{"compound": "Zn(10-10)/1L PdSe2", "method": "r2SCAN+rVV10", "change in E_vac after adding the 2D layer [eV]": 0.215}